Task: estimate the r2SCAN+U+rVV10 result for monoclinic Bi3CuO6 [P2/m, No. 10].
Answer: magnetization M 0.0 Bohr magnetons per atom

Task: estimate the HSE result for the (110) surface of CoNi2Cu [P4/mmm] (7.0 Å film) (remark: doubtful: the cells may be in different spin or electronic states, so their differences needn't come from the stated change).
Answer: magnetization M 0.9 Bohr magnetons per atom

Q: What does HSE06+D3 give for tetragonal Ag2CdSnTe4 [I-42m, No. 121]?
A: The magnetization M is 0.0 Bohr magnetons per atom.

Q: What does r2SCAN+rVV10 give for Ba2BiF2 [I4/mmm]?
A: The magnetization M is 0.0 Bohr magnetons per atom.

Q: What does GGA-PBEsol give for rhombohedral TiCrC2 [R-3m, No. 166]?
A: The magnetization M is 0.0 Bohr magnetons per atom.

Task: estimate the r²SCAN result for CrThS3 [Pnma].
Answer: magnetization M 0.0 Bohr magnetons per atom

Q: What does r²SCAN give for hexagonal ZrNbMoMn3 [P63mc, No. 186]?
A: The magnetization M is 0.0 Bohr magnetons per atom.

Task: estimate the r²SCAN result for triclinic Sb5(PO4)6 [P1, No. 1].
Answer: magnetization M 0.0 Bohr magnetons per atom

Task: estimate the r²SCAN result for CdRuF6 [R-3].
Answer: magnetization M 0.2 Bohr magnetons per atom

Q: What does r²SCAN give for cubic Fe2Pd [Fd-3m, No. 227]?
A: The magnetization M is 2.0 Bohr magnetons per atom.

Q: What does r²SCAN give for Fe7Co [Im-3m]?
A: The magnetization M is 2.5 Bohr magnetons per atom.

Q: What does r²SCAN give for monoclinic Ca3IrO6 [P21/c, No. 14]?
A: The magnetization M is 0.0 Bohr magnetons per atom.